Computed values

According to r2SCAN+rVV10, SnSiS3 (space group P21/c) has a 1L electron affinity of 3.47 eV, a single-layer thickness (outermost atoms, center to center) of 7.00 angstrom, a repeat distance per layer in the bulk of 6.97 angstrom and a shortest interatomic distance between layers of 3.58 angstrom.
At the r2SCAN+rVV10 level, SnBS3 (space group P21/c) shows a 1L electron affinity of 3.56 eV, a single-layer thickness (outermost atoms, center to center) of 2.82 angstrom, a repeat distance per layer in the bulk of 5.37 angstrom and a shortest interatomic distance between layers of 3.54 angstrom.
According to r2SCAN+U+rVV10, AgCrBr4 (space group P2/m, monoclinic) has a 1L electron affinity of 5.40 eV, a single-layer thickness (outermost atoms, center to center) of 2.93 angstrom, a repeat distance per layer in the bulk of 6.02 angstrom and a shortest interatomic distance between layers of 3.67 angstrom.
According to r2SCAN+rVV10, NiPd3Te8 (space group C2/m, monoclinic) has a 1L electron affinity of 4.55 eV, a single-layer thickness (outermost atoms, center to center) of 2.85 angstrom, a layer strain upon isolation from the bulk of -2.2 %, a repeat distance per layer in the bulk of 5.18 angstrom and a shortest interatomic distance between layers of 3.34 angstrom.